First-principles data

| Crystal | Symmetry | Case | Theory | Remark | Result |
|---|---|---|---|---|---|
| BiCa3Br3 | #221 | - | r²SCAN+rVV10 | - | volume 32.6 Å³ per atom |
| KTa3O5F6 | P-6 | - | DFT-r2SCAN | - | total magnetic moment per atom 0.00 μ_B/atom |
| Hf2TaC2N | P3m1 | - | DFT-r2SCAN | - | volume 11.8 Å³ per atom |
| BaZnO2 (barium zinc oxide) | #194 | - | DFT-r2SCAN | - | total magnetic moment per atom 0.00 μ_B/atom |
| MoWTe4 | #8 | free-standing 2D crystal, 2 layers | PBE+D3(BJ) | - | cleaving energy 0.60 J m⁻² |
| Mn2TeO6 | #14 | double counting: following, kelvin: 600 | PBEsol+DMFT at 600 K | - | magnetic-ion contribution to the states at the poorer edge of that gap 63 % |
| CHAsO | #156 | - | optB86b-vdW | - | total magnetic moment per atom 0.00 μ_B/atom |
| WHfO5 | #6 | +3% biaxial strain in the (100) plane, other dimensions held | DFT-PBE | - | calculated energy band gap 0.33 eV |
| NbK4Se4F | #215 | - | r²SCAN with independent particles and HSE06's gap, at 589 nm | - | birefringence at 589 nm (if below the direct band gap) 0.000; index of refraction at λ = 589 nm (if hν is below the direct bandgap) 2.16 |
| FeGeP2 | #33 | - | DFT-r2SCAN | - | maximum local magnetic moment 2.85 μ_B; J_s 0.00 T; ferromagnetic stabilization energy relative to the lowest competing magnetic order -280.5 meV per magnetic atom |
| Ru2LaP2 | #139 | - | DFT-PBE | - | volume 17.8 Å³ per atom |
| WSeTe | #160 | free-standing 2D crystal, 1 layer | r²SCAN+D3(BJ) | - | cleaving energy 0.47 J m⁻² |
| WTiSr2BaO8 | #160 | - | DFT-PBEsol | - | mass per unit volume 5.528 g/cm^3; average nearest-neighbor distance 1.953 angstrom; cell parameter a 5.838 angstrom; cell parameter along the c axis 20.52 angstrom; average of the 4 shortest interatomic distances from the W site 1.785 angstrom |
| Th2MoO12P2 | #15 | - | r²SCAN+U | - | mass per unit volume 3.94 g/cm^3 |
| CaAs2O6 | #162 | - | DFT-PBEsol | without LO-TO splitting | highest phonon wavenumber at q = 0 (without LO–TO splitting) 729 cm-1 |
| Bi2Sb2Se3S3 | #8 | free-standing 2D crystal, 1 layer | PBE0@PBE | - | calculated direct band gap 2.090 eV |